Simulation summary

* rhombohedral TlErS2 (No. 166), (10-110) face, S termination above TlEr: r²SCAN+rVV10 surface formation energy 0.56 J/m^2
* rhombohedral NaZr2V3O12 (No. 167): r2SCAN ΔE_hull 0.0 meV atom⁻¹, E_coh per atom 6.30 eV atom⁻¹, mass per unit volume 3.14 g/cc
* spurrite (Ca5Si2O8(CO3)): r2SCAN nearest-neighbour C–O distance 1.27 Å, nearest-neighbour Si–O distance 1.62 Å, nearest-neighbour Ca–O distance 2.25 Å
* monoclinic SnGeS2 (No. 6): HSE06 computed monolayer band gap 2.34 eV